According to r2SCAN+rVV10, NaMgF$_{3}$ (001) (Pnma) on Ba$_{2}$TiO$_{4}$ (10$\bar{1}$) (P2$_{1}$/c) has an ideal work of separation (W$_{sep}$) of 0.97 J/m^2, a shortest interatomic distance across the interface of 1.95 Å and an interfacial dipole of 0.65 eV.
According to GGA-PBEsol, Mn$_{3}$Cu$_{2}$Mg$_{3}$ intermetallic (Immm) has an E$_{form}$ of 0.27 eV atom⁻¹.
According to r2SCAN+rVV10, Tl$_{3}$ICl$_{2}$ (Immm) has an atomic volume of 35.5 Å3/atom.
According to r²SCAN, LiCm$_{2}$HO$_{3}$ (Immm) has an energy above the hull (EAH) of 9 meV per atom, an atomisation energy per atom of 5.50 eV atom⁻¹, a ρ$_{calc}$ of 11.53 g cm⁻³, a total moment μ$_{tot}$ of 0.00 μB per formula unit and a ΔE$_{f}$ with SOC of -2.622 eV atom⁻¹.
At the r²SCAN level, cubic perovskite silver metaniobate shows an elastic tensor component C$_{11}$ of 425 GPa, an elastic tensor component C$_{12}$ of 107 GPa and an elastic tensor component C$_{44}$ of 63.3 GPa.
At the r²SCAN level, Ni$_{2}$PdZn$_{8}$ intermetallic (C2/m) shows a bulk modulus of 131 GPa.
At the r²SCAN level, Cu$_{2}$ZnAsS$_{4}$ (I$\bar{4}$2m) shows a PDOS(E$_{F}$) of copper 3d orbitals per eV per atom of Cu of 0.28, a PDOS(E$_{F}$) of zinc 3d orbitals per eV per atom of Zn of 0.015, a PDOS(E$_{F}$) of arsenic 4s orbitals per eV per atom of As of 0.39, a PDOS(E$_{F}$) of arsenic 4p orbitals per eV per atom of As of 0.040 and a PDOS(E$_{F}$) of sulfur 3p orbitals per eV per atom of S of 0.46.
At the HSE12 level, europium polonide (Fm$\bar{3}$m) shows a magnetization M of 3.50 μB/atom.
At the r2SCAN+U level, BiMn$_{2}$PtO$_{8}$ (bismuth manganese platinum oxide) (Cmmm) shows an atomic volume of 11.0 Å3/atom.
At the r²SCAN level, Ba$_{5}$In$_{2}$Bi intermetallic (I4/mcm) shows an average Bader charge of Ba of 1.05 e, an average Bader charge of In of -1.60 e and an average Bader charge of Bi of -1.99 e.
According to r²SCAN, DyCoGa5 (P4/mmm) has a bare plasma frequency ω$_{pl}$ of 4.79 eV, an RMS Fermi velocity of 7.59 ×10⁵ m/s, an electrical resistivity times electron MFP of 16.7 ×10⁻¹⁶ Ω m², a lowest Drude plasma frequency of 3.58 eV, a largest intraband plasma frequency of 5.30 eV and an electrical resistivity times electron mean free path (ρ·λ) for transport along the best axis of 13.8 ×10⁻¹⁶ Ω m².
At the r2SCAN+U level, CoMnCrO$_{4}$ (cobalt manganese chromium oxide) (Imma) shows an elastic tensor component C$_{11}$ of 291 GPa, an elastic tensor component C$_{12}$ of 119 GPa, an elastic tensor component C$_{13}$ of 157 GPa, an elastic tensor component C$_{22}$ of 288 GPa, an elastic tensor component C$_{23}$ of 165 GPa and an elastic tensor component C$_{33}$ of 254 GPa.
According to r²SCAN, full-Heusler Co$_{2}$TiGe has an atomic volume of 12.2 Å3/atom.
At the r²SCAN level, the (0 0 1) Sr$_{2}$Cu$_{2}$ZnO$_{2}$S$_{2}$ surface (I4/mmm) (outermost layer a half layer of S, subsurface Sr, from the bulk band edges) shows a VBM depth below vacuum of 4.21 eV.
According to r2SCAN+rVV10, Cr (100) (Im$\bar{3}$m) on SrZrO$_{3}$ (100) (Pm$\bar{3}$m) has a shortest interatomic distance across the interface of 2.08 Å and an interfacial dipole of 2.23 eV.
At the r2SCAN+rVV10 with HSE06 band edges level, F on Se's site in BiInSe3 (R3m) (site 3a at 0 0 0.82, in the growth that favours it most) shows a formation energy at the VBM for charge state +1 of -0.10 eV, a formation energy at the VBM for charge state 0 of 1.12 eV and a formation energy at the VBM for charge state -1 of 2.44 eV.
According to r2SCAN+rVV10, C$_{12}$H$_{24}$N$_{3}$O$_{12}$Tb (R3) has a shear modulus of 11.8 GPa, a Young's modulus E of 29.6 GPa, a ν of 0.25, a ρ$_{calc}$ of 2.14 g cm⁻³, a hydrostatic bulk modulus of 19.3 GPa and an A$_{U}$ of 0.33.
According to r²SCAN, Hf2InN (P63/mmc) has a 5d-projected electron count per Hf site in the occupied bands of 2.8, a band center ε_5d − E$_{F}$ of occupied Hf states of -3.07 eV, a 5s-projected electron count per In site in the occupied bands of 1.1, a band center ε_5s − E$_{F}$ of occupied In states of -6.03 eV, a 5p-projected electron count per In site in the occupied bands of 2.2 and a band center ε_5p − E$_{F}$ of occupied In states of -3.23 eV.
According to r²SCAN, MgPt$_{2}$ intermetallic (Cmcm) has a bare plasma frequency ω$_{pl}$ of 4.48 eV, an RMS Fermi velocity of 5.19 ×10⁵ m/s, an electrical resistivity times electron MFP of 14.1 ×10⁻¹⁶ Ω m², a lowest Drude plasma frequency of 3.78 eV, a largest intraband plasma frequency of 4.86 eV and an electrical resistivity times electron mean free path (ρ·λ) for transport along the best axis of 11.9 ×10⁻¹⁶ Ω m².
At the r2SCAN+rVV10 level, CsNbSe$_{3}$ (cesium niobium selenide) (Cmc2$_{1}$) shows an electron effective mass of 1.10 m_e.
According to r²SCAN, MgInSn$_{4}$ intermetallic (P2$_{1}$/c) has a nearest-neighbour bond length d(Mg–Sn) of 3.08 Å, a nearest-neighbour bond length d(In–Sn) of 3.15 Å and a shortest Sn–Sn distance of 3.15 Å.
According to r2SCAN and r2SCAN+rVV10, CsPrZnTe$_{3}$ (cesium praseodymium zinc telluride) (Cmcm) has a highest LO frequency of the IR-active modes of 192 1/cm.
At the r2SCAN+rVV10 level, CeIrI (cerium iridium iodide) (P$\bar{3}$m1) shows a shortest Ir–Ir distance of 2.51 Å, a nearest-neighbour bond length d(Ce–Ir) of 3.10 Å and a nearest-neighbour bond length d(Ce–I) of 3.30 Å.
At the r2SCAN with HSE06 band edges level, a Eu dopant on a Ca site (Eu$_{Ca}$) in Ca$_{2}$MgO$_{3}$ (calcium magnesium oxide) (P$\bar{3}$m1) shows a (2+/+) thermodynamic transition level above the valence band edge of 0.51 eV, a (2+/+) thermodynamic transition level below the conduction band edge of 5.22 eV, a (+/0) thermodynamic transition level above the valence band edge of 3.27 eV and a (+/0) thermodynamic transition level below the conduction band edge of 2.46 eV.
At the r²SCAN level, neodymium copper oxide (Cmce) shows a c-axis hole effective mass of 0.52 m_e, a hole effective mass along the a axis of 6.5 m_e and a m$_{h}$* along b of 16 m_e.
According to rSCAN, rhombohedral elemental selenium (R$\bar{3}$) has an electron effective mass of 0.59 m_e.
According to r²SCAN, the (10$\bar{1}$0) Hf$_{2}$BSb surface (P6$_{3}$/mmc) (remark: perhaps lowered by a distortion) has a surface energy of 1.53 J/m^2.
At the HSE level, P on Ge's site in diamond-cubic Ge (Fd-3m) shows a total magnetisation (charge state +1) of 0 μB.
At the r2SCAN+U level, BaSr$_{4}$Fe$_{5}$O$_{15}$ (barium strontium iron oxide) (P4/mmm) shows a magnetization M of 0.80 μB/atom.
According to OFR2, Hf$_{2}$MnCo$_{3}$ intermetallic (R$\bar{3}$m) has a magnetization M of 0.58 μB/atom.
According to r²SCAN, Ni$_{3}$RhB$_{2}$ (nickel rhodium boride) (C2/m) has a reflectance (λ = 450 nm) of 48 %, a reflectance (λ = 550 nm) of 49 %, a reflectance (λ = 633 nm) of 52 % and a reflectance (λ = 650 nm) of 53 %.
At the r2SCAN with HSE06 band edges level, a Li dopant on a Mg site (Li$_{Mg}$) in Ba$_{3}$MgSb$_{2}$O$_{9}$ (P6$_{3}$/mmc) (defect formation energy minimized over growth conditions) (remark: further charges may be stable) shows a formation energy at the VBM for charge state 0 of 1.61 eV and a formation energy at the VBM for charge state -1 of 2.39 eV.